Calculated properties

Within r2SCAN+rVV10, rhombohedral Br6 In1 Li2 Rb1 (space group R3̄) is found to have a conduction-band effective mass parallel to the ab plane of 0.88 m₀ and a c-axis electron effective mass of 1.1 m₀.